Simulation summary

| compound | symmetry | method | result |
|---|---|---|---|
| Sn4Pd5Mg4 | R3m | r2SCAN | resistivity times mean free path along worst axis 16.3 ×10⁻¹⁶ Ω m² |
| MnNiSi2 | Cm | r2SCAN | resistivity times mean free path along worst axis 737 ×10⁻¹⁶ Ω m² |
| Zn5Rh6As | Immm | r2SCAN | resistivity times mean free path along worst axis 15.2 ×10⁻¹⁶ Ω m² |
| AlAg8Ca3 | R3m | r2SCAN | resistivity times mean free path along worst axis 23.1 ×10⁻¹⁶ Ω m² |
| CoFeMn6 | P4/mmm | r2SCAN | resistivity times mean free path along worst axis 30.2 ×10⁻¹⁶ Ω m²; spin polarisation of current -25 % |
| Ir4MgBa2Si4 | Cmcm | r2SCAN | resistivity times mean free path along worst axis 110 ×10⁻¹⁶ Ω m² |
| BiAu3Pd4 | I4/mmm | r2SCAN | resistivity times mean free path along worst axis 18.1 ×10⁻¹⁶ Ω m² |
| Nb3SiB | Cmcm | r2SCAN | resistivity times mean free path along worst axis 27.1 ×10⁻¹⁶ Ω m² |
| Pt4RhY | Cmmm | r2SCAN | resistivity times mean free path along worst axis 16.0 ×10⁻¹⁶ Ω m² |
| MgMnP | P4/nmm | r2SCAN | resistivity times mean free path along worst axis 56.3 ×10⁻¹⁶ Ω m² |
| Ir11Zn6B5 | Pmm2 | r2SCAN | resistivity times mean free path along worst axis 32.2 ×10⁻¹⁶ Ω m² |
| Ga4In2Ba | Immm | r2SCAN | resistivity times mean free path along worst axis 34.8 ×10⁻¹⁶ Ω m² |